Simulation summary

Q: What does DFT-r2SCAN give for TiVNi2Si4 (space group I4/mmm)?
A: The cell volume is 193.9 Å³ and the number of formula units Z is 2.

Q: What does MACE-MPA-0 (machine-learned potential) give for ordered Na0.5Li0.5BiO3 (space group R3)?
A: The cell volume (hexagonal axes, 30 atoms) is 427.0 Å³.

Task: estimate the DFT-r2SCAN result for Gd2Si2Te (space group R-3m).
Answer: cell volume (hexagonal axes, Z = 3) 355.1 Å³

Q: What does DFT-r2SCAN give for Sc2AsBi (space group R-3m)?
A: The cell volume (hexagonal axes, Z = 3) is 284.1 Å³.

Task: estimate the DFT-PBEsol result for Ge3N4 (space group I-43d).
Answer: cell volume (Z = 4) 316.2 Å³

Task: estimate the DFT-HSE06 result for Ag2CO3 (space group P31c).
Answer: cell volume 494.6 Å³ and number of formula units Z 6

Q: What does r²SCAN+rVV10 give for InPO4 (space group I4_1/amd)?
A: The cell volume (24 atoms) is 261.6 Å³ and the volume per atom is 10.90 Å³.

Q: What does r²SCAN+rVV10 give for Cs2KBiCl6 (space group P4_2/m)?
A: The cell volume is 634.0 Å³ and the number of atoms in the cell is 20.

Task: estimate the r²SCAN+D4 result for GeXe15N16H16O48F32 (space group Cm).
Answer: cell volume (256 atoms) 3712 Å³

Q: What does DFT-r2SCAN give for Mg2STe (space group R3m)?
A: The cell volume (hexagonal axes) is 333.1 Å³ and the number of formula units Z is 3.

Q: What does DFT-PBE give for Fe6Rh9Sn5 (space group I-4)?
A: The cell volume (40 atoms) is 604.4 Å³.

Q: What does HSE06+D3 give for Bi4Te5S (space group R-3m)?
A: The cell volume (hexagonal axes) is 926.7 Å³ and the number of formula units Z is 3.

Q: What does DFT-r2SCAN give for BaHg2CdZn (space group P4/nmm)?
A: The cell volume (Z = 2) is 268.2 Å³ and the volume per atom is 26.82 Å³.

Q: What does AM05 give for HfNbInC (space group P-3m1)?
A: The cell volume is 130.0 Å³ and the number of atoms in the cell is 8.

Task: estimate the DFT-PBEsol result for Ti4N5 (space group I4/m).
Answer: cell volume 179.4 Å³, number of atoms in the cell 18 and volume per atom 9.965 Å³

Q: What does vdW-DF2 give for BN (space group P-6m2)?
A: The cell volume (Z = 2) is 38.21 Å³.

Q: What does DFT-r2SCAN give for BaSr2Pb2Nb4O15 (space group P3m1)?
A: The cell volume is 328.7 Å³, the number of atoms in the cell is 24 and the volume per atom is 13.70 Å³.

Q: What does DFT-r2SCAN give for ThRe2Ge2 (space group I4/mmm)?
A: The cell volume is 187.1 Å³, the number of formula units Z is 2 and the volume per atom is 18.71 Å³.

Task: estimate the DFT-r2SCAN result for Ti12Mo4N15 (space group P4/mmm).
Answer: cell volume 304.1 Å³ and number of formula units Z 1

Task: estimate the optB86b-vdW result for H2Pb2SOI2 (space group Cm).
Answer: cell volume (Z = 2) 391.5 Å³

Q: What does CHGNet 0.3.0 (machine-learned potential) give for RuSb (space group Pnma) (remark: doubtful: it relaxed to a cell whose proportions differ from the given one's by over 8%)?
A: The cell volume (Z = 4) is 149.7 Å³.

Q: What does PET-OMAD-S (machine-learned potential) give for Pb4SSe3 (space group C2/m)?
A: The cell volume is 443.8 Å³ and the number of formula units Z is 2.

Q: What does DFT-r2SCAN give for Zn3SeTe2 (space group I-4m2)?
A: The cell volume is 316.2 Å³ and the number of atoms in the cell is 12.

Q: What does DFT-r2SCAN give for MnPd5 (space group Cmmm)?
A: The cell volume is 178.5 Å³, the number of atoms in the cell is 12 and the volume per atom is 14.88 Å³.